{"formula": "CaNaCsI3Br", "sg": "Pnma", "xc": "DD-RSH-CAM with spin-orbit coupling", "calculated excess of the least direct gap over the band gap by DD-RSH-CAM [eV]": 0.00}
{"formula": "tin disulfide", "sg": "Fd-3m", "xc": "DD-RSH-CAM with spin-orbit coupling", "calculated excess of the least direct gap over the band gap by DD-RSH-CAM [eV]": 0.14}